Crystal; Symmetry; Theory; Result
WRh2; Immm; PET-OMat-S (machine-learned potential); "volume of the unit cell 87.91 Å³; number of formula units Z 2; volume per atom 14.65 Å³"
trigonal SrPtSO6; P312; BEEF-vdW; "volume of the conventional unit cell 116.2 Å³; number of formula units Z 1; volume per atom 12.91 Å³"
monoclinic Co3NiSe8; C2/m; rVV10; unit-cell volume (Z = 2) 451.7 Å³
tetragonal Zr4TiGe3; I4/mcm; r²SCAN; volume of the conventional unit cell (32 atoms) 601.9 Å³
monoclinic TiAu4Ag; C2/m; r²SCAN; "unit-cell volume 206.6 Å³; number of formula units Z 2"
trigonal MgLaAlPb2; P3m1; PET-OMat-S (machine-learned potential); unit cell volume (Z = 1) 148.5 Å³
orthorhombic Cs2CaTeS; Ima2; HSE; "volume of the conventional unit cell 891.5 Å³; number of formula units Z 4"
Au6InSb; I4/mmm; OFR2; unit cell volume (Z = 2) 302.1 Å³
cubic PdSe2; -; HSE; "cell volume (12 atoms) 239.1 Å³; volume per atom 19.93 Å³"
Au2SiP2; Cmcm; GGA-PBEsol; "unit cell volume 382.8 Å³; number of atoms in the cell 20"
monoclinic MgAgInSe3; Cm; GGA-PBEsol; "unit cell volume 323.2 Å³; number of atoms in the cell 12"
monoclinic LiTi2Cl6; C2; r2SCAN+U+rVV10; "unit cell volume 793.1 Å³; number of formula units Z 4"